First-principles data

| Crystal | Space group | Functional | Result |
|---|---|---|---|
| Fe$_{7}$Si$_{2}$Y$_{3}$ | R-3m | r2SCAN | average net Bader charge per Y atom 1.52 e; average net Bader charge per Fe atom -0.48 e; average net Bader charge per Si atom -0.59 e |
| K$_{2}$O$_{8}$P$_{2}$Zr | P-3 | r2SCAN | electron occupation of the 2p subshell per oxygen atom 5.0; barycentre of the filled part of the O 2p band referenced to the valence band edge E$_{v}$ -2.33 eV |